{"formula": "CoNi₃Si₈", "sg": "Pm3̄m", "xc": "r2SCAN", "bulk modulus K [GPa]": 177}
{"formula": "Zr4BS3", "sg": "Cmmm", "xc": "r2SCAN", "bulk modulus K [GPa]": 130}